First-principles data

Within DFT (r2SCAN), LaIr2B2N (space group I4/mmm) is found to have a conventional cell volume of 153.6 Å³ and a number of formula units Z of 2.
Pb2CdS2Se (space group I4/mmm) was studied in DFT (PBEsol), where its unit cell volume (12 atoms) equals 295.6 Å³ and its volume per atom equals 24.63 Å³.
Ba$_2$LaZrO$_6$ (space group #12) was studied in hybrid DFT (HSE06), where its unit cell volume equals 335.4 Å³ and its number of formula units Z equals 2.
Within DFT (r2SCAN), MoSiC2 (space group Pmn21) is found to have a unit cell volume (8 atoms) of 92.62 Å³ and a volume per atom of 11.58 Å³.